Computed values

1. face-centered cubic Au(111) slab, t_film = 16.8 Å: LDA (VWN) (remark: doubtful: it includes the strain energy of another functional's geometry) surface energy 1.26 J/m2; vs experimental value: Au (Fm-3m): mean surface energy 1.41 J/m² (at melting point, in vacuum, zero creep)
2. SrS2 in I4/mcm, (112) surface, another cut: r2SCAN+rVV10 surface energy 0.73 J/m2
3. Rh2SrSb2(103) slab in I4/mmm: r2SCAN+rVV10 surface energy 0.78 J/m2
4. Pd2CaSr(331) slab in Fm-3m: r²SCAN surface energy 0.76 J/m2